Simulation summary

## KPtSi (P4/nmm)
r²SCAN results
volume of the conventional unit cell (Z = 2): 146.0 Å³

## lutetium orthotantalate (Pc)
RPBE results
cell volume V (12 atoms): 153.9 Å³
volume per atom: 12.82 Å³